DFT results

Q: What does r²SCAN+rVV10 give for sodium neodymium zirconium selenide (Na3Nd3ZrSe8) [R-3m, no. 166] (remark: 4f levels left out)?
A: The energy above hull is 26 meV/atom and the density is 4.89 g/cm³.

Q: What does r²SCAN+U+rVV10 give for FeOF3 [P-1]?
A: The energy above hull is 64 meV/atom and the density is 2.85 g/cm³.

Q: What does r²SCAN+U+rVV10 give for magnesium manganese iodide (Mg3MnI8) [R-3m, no. 166]?
A: The energy above hull is 1 meV/atom, the density is 4.61 g/cm³ and the formation energy with spin-orbit coupling is -1.110 eV/atom.

Task: estimate the r²SCAN+rVV10 result for Cs2MgI2Br2 [I4/mmm, no. 139].
Answer: energy above hull 84 meV/atom, cohesive energy 3.01 eV/atom, density 3.97 g/cm³ and formation energy with spin-orbit coupling -1.682 eV/atom

Task: estimate the r²SCAN+rVV10 result for SnN2I2 [C2/m, no. 12].
Answer: energy above hull 16 meV/atom, cohesive energy 3.51 eV/atom, density 3.89 g/cm³ and formation energy with spin-orbit coupling -0.304 eV/atom

Q: What does r²SCAN+rVV10 give for potassium sodium thallium bromide (K2NaTlBr4) [P2/m, no. 10]?
A: The energy above hull is 31 meV/atom, the cohesive energy is 3.05 eV/atom, the density is 3.91 g/cm³ and the formation energy with spin-orbit coupling is -1.625 eV/atom.

Q: What does r2SCAN give for rubidium potassium beryllium hydride (RbKBeH4) [Cmcm, no. 63]?
A: The energy above hull is 40 meV/atom, the cohesive energy is 2.44 eV/atom and the density is 1.96 g/cm³.

Q: What does r2SCAN give for MgIrTaO6 [P42nm]?
A: The energy above hull is 75 meV/atom, the cohesive energy is 5.93 eV/atom, the density is 8.22 g/cm³, the formation energy with spin-orbit coupling is -2.185 eV/atom and the cohesive energy with spin-orbit coupling is 5.81 eV/atom.

Q: What does r2SCAN give for SrCuScSeS2 [Cmcm]?
A: The energy above hull is 24 meV/atom, the cohesive energy is 4.81 eV/atom and the density is 4.41 g/cm³.

Q: What does r2SCAN give for cesium sodium zinc hydride (Cs3NaZn2H8) [P-3m1, no. 164]?
A: The energy above hull is 6 meV/atom, the cohesive energy is 2.08 eV/atom and the density is 3.48 g/cm³.

Q: What does r²SCAN+rVV10 give for TlPbNdBr6 [P-31c] (remark: 4f levels left out)?
A: The energy above hull is 68 meV/atom, the density is 5.02 g/cm³ and the formation energy with spin-orbit coupling is -1.437 eV/atom.

Q: What does r²SCAN+rVV10 give for Na3I2Cl [Immm]?
A: The energy above hull is 33 meV/atom, the cohesive energy is 2.93 eV/atom, the density is 3.41 g/cm³ and the formation energy with spin-orbit coupling is -1.654 eV/atom.

Q: What does r²SCAN+rVV10 give for Cs4RbKBi2 [P-6m2]?
A: The energy above hull is 15 meV/atom, the cohesive energy is 1.77 eV/atom, the density is 4.22 g/cm³ and the formation energy with spin-orbit coupling is -0.521 eV/atom.

Task: estimate the r2SCAN result for strontium palladium oxide (Sr15Pd5O24) [C2, no. 5].
Answer: energy above hull 21 meV/atom, cohesive energy 4.94 eV/atom and density 5.79 g/cm³

Task: estimate the r2SCAN result for CuSeO4 [Pnma].
Answer: energy above hull 0.0 meV/atom, cohesive energy 3.66 eV/atom and density 4.61 g/cm³

Task: estimate the r²SCAN+rVV10 result for LiIn3As2Se2 [P-4m2, no. 115].
Answer: energy above hull 6 meV/atom, cohesive energy 3.32 eV/atom and density 5.08 g/cm³

Task: estimate the r2SCAN result for K3Nb3Si2O13 [P-62c, no. 190].
Answer: energy above hull 7 meV/atom, cohesive energy 6.11 eV/atom and density 3.89 g/cm³

Q: What does r²SCAN+rVV10 give for C4H14MgN2O10P2 [P21]?
A: The energy above hull is 142 meV/atom, the cohesive energy is 4.46 eV/atom and the density is 1.99 g/cm³.

Task: estimate the r2SCAN result for scandium chromium hafnium sulfide (Sc2CrHfS6) [R3, no. 146].
Answer: energy above hull 59 meV/atom, cohesive energy 5.32 eV/atom, density 4.14 g/cm³ and formation energy with spin-orbit coupling -1.759 eV/atom

Q: What does r²SCAN+rVV10 give for francium vanadium sulfide (Fr2VS2) [Ibam, no. 72]?
A: The energy above hull is 88 meV/atom, the density is 5.60 g/cm³ and the formation energy with spin-orbit coupling is -1.164 eV/atom.

Task: estimate the r²SCAN+rVV10 result for GaNbO4 [I-4].
Answer: energy above hull 209 meV/atom, cohesive energy 5.95 eV/atom and density 2.68 g/cm³

Task: estimate the r²SCAN+rVV10 result for cesium lithium actinium sulfide (CsLiAc2S4) [Cmcm, no. 63].
Answer: energy above hull 9 meV/atom, cohesive energy 4.97 eV/atom, density 4.99 g/cm³ and formation energy with spin-orbit coupling -2.170 eV/atom

Q: What does r2SCAN give for SrRh2(SeO3)4 [P2/m]?
A: The energy above hull is 0.0 meV/atom, the cohesive energy is 4.16 eV/atom and the density is 5.01 g/cm³.

Q: What does r²SCAN+rVV10 give for Ba2PbB2S6 [C2/m, no. 12]?
A: The energy above hull is 50 meV/atom, the cohesive energy is 4.80 eV/atom, the density is 4.27 g/cm³ and the formation energy with spin-orbit coupling is -1.262 eV/atom.

Task: estimate the r²SCAN+U result for barium vanadium oxide (Ba3VO5) [P4/ncc, no. 130].
Answer: energy above hull 0.0 meV/atom and density 5.69 g/cm³

Q: What does r²SCAN+rVV10 give for C18H20CuN2O4 [P-1]?
A: The energy above hull is 229 meV/atom, the cohesive energy is 4.85 eV/atom and the density is 1.68 g/cm³.

Task: estimate the r2SCAN result for NaGd(SO4)2·H2O [P3221].
Answer: energy above hull 0.0 meV/atom, cohesive energy 4.75 eV/atom and density 3.71 g/cm³

Q: What does r²SCAN+U give for NaLiPuBr6 [P-31c]?
A: The energy above hull is 5 meV/atom and the density is 4.49 g/cm³.

Task: estimate the r2SCAN result for chromium iron phosphide (CrFeP) [Pnma, no. 62].
Answer: energy above hull 0.0 meV/atom, cohesive energy 4.36 eV/atom and density 6.71 g/cm³

Q: What does r²SCAN+rVV10 give for sodium lithium bromide (Na4LiBr5) [C2/m, no. 12]?
A: The energy above hull is 8 meV/atom, the cohesive energy is 3.14 eV/atom and the density is 3.37 g/cm³.

Q: What does r2SCAN give for TbBi2O4Br [P4/mmm, no. 123] (remark: 4f levels left out)?
A: The energy above hull is 0.0 meV/atom, the density is 8.55 g/cm³ and the formation energy with spin-orbit coupling is -2.089 eV/atom.

Task: estimate the r²SCAN+rVV10 result for RbLa2AgS4 [Cmcm].
Answer: energy above hull 3 meV/atom, cohesive energy 5.02 eV/atom and density 4.57 g/cm³